Simulation summary

Task: estimate the MACE-MPA-0 (machine-learned potential) result for Sr₄Ni₂Pt₆Si₇Ge (space group I-42m, #121).
Answer: unit cell volume 735.0 Å³ and number of formula units Z 2

Q: What does DFT (PBEsol) give for CaFe₂ZrO₆ (calcium iron zirconium oxide) (space group R32, #155)?
A: The cell volume (hexagonal axes) is 306.7 Å³ and the number of formula units Z is 3.

Q: What does DFT (r2SCAN) give for beryllium chromate (space group I-4, #82)?
A: The volume of the unit cell (Z = 2) is 177.7 Å³ and the volume per atom is 14.81 Å³.

Task: estimate the DFT (r2SCAN) result for CsK₃H₄O₄ (space group P1, #1).
Answer: unit cell volume 181.6 Å³ and number of atoms in the cell 12

Task: estimate the SOGGA11 result for the W-Pt-Ni compound WPt₂Ni (space group I4/mmm, #139).
Answer: unit cell volume 115.0 Å³ and number of formula units Z 2

Task: estimate the DFT (r2SCAN) result for AlGa3N4 (space group Pmm2).
Answer: volume of the unit cell 89.37 Å³ and number of atoms in the cell 8

Task: estimate the DFT (PBE) result for La3MnN5 (space group I4/mcm).
Answer: volume of the unit cell (Z = 4) 531.0 Å³ and volume per atom 14.75 Å³

Q: What does vdW-DF-C09 give for Ni4In3Sn2Sb (space group P3m1)?
A: The cell volume is 186.2 Å³ and the number of atoms in the cell is 10.

Task: estimate the DFT (r2SCAN) result for In4GaP2Sb3 (space group R3m).
Answer: unit-cell volume (hexagonal axes) 901.0 Å³, number of formula units Z 3 and volume per atom 30.03 Å³

Q: What does MS0 give for Zr2InN (space group R-3m)?
A: The conventional cell volume (hexagonal axes, Z = 3) is 208.2 Å³ and the volume per atom is 17.35 Å³.

Q: What does DFT (PBEsol) give for Ta4Pt4SiGe3 (space group Pm)?
A: The conventional cell volume is 186.4 Å³, the number of formula units Z is 1 and the volume per atom is 15.53 Å³.

Q: What does DFT (LDA) give for TaNb₂CN₂ (space group Immm, #71)?
A: The volume of the unit cell is 126.7 Å³ and the number of formula units Z is 2.